DFT results

r²SCAN+rVV10 run on Zr₂SrBaO₆ (space group P4/mmm, tetragonal) finished: unit cell volume = 144.9 Å³, number of formula units Z = 1
HSE run on Ca2WO5 (space group C2/c) finished: unit cell volume (Z = 4) = 421.7 Å³
MACE-MPA-0 (machine-learned potential) run on Ti2TaAl3 (space group Pmmm) finished: unit cell volume (6 atoms) = 97.67 Å³
r²SCAN+U run on MnBeF₃ (space group Pm3̄m, cubic) finished: unit cell volume (Z = 1) = 51.55 Å³
GGA-PBE run on PbZr₂Si (space group Pmn2₁, orthorhombic) finished: unit cell volume (Z = 2) = 172.1 Å³
SevenNet-l3i5 (machine-learned potential) run on FeCo₃Sc₂ (space group P6₃/mmc, hexagonal) finished: unit cell volume (Z = 2) = 164.0 Å³
GGA-PBEsol run on AlBAs₂ (space group P4̄m2, tetragonal) finished: unit cell volume (4 atoms) = 71.82 Å³, volume per atom = 17.95 Å³
r²SCAN run on Ca₄CsP₂As (space group P4/mmm, tetragonal) finished: unit cell volume = 281.9 Å³, number of atoms in the cell = 8
r²SCAN+rVV10 run on Pd5AgSe (space group P4/mmm) finished: unit cell volume (Z = 1) = 111.7 Å³
r²SCAN run on NbSiC2 (space group P-4m2) finished: unit cell volume = 49.44 Å³, number of formula units Z = 1, volume per atom = 12.36 Å³
r²SCAN run on GaPtPd₂ (space group Fmmm, orthorhombic) finished: unit cell volume = 475.2 Å³, number of formula units Z = 8
r²SCAN run on GaFeTa (space group Imma, orthorhombic) finished: unit cell volume = 170.3 Å³, number of formula units Z = 4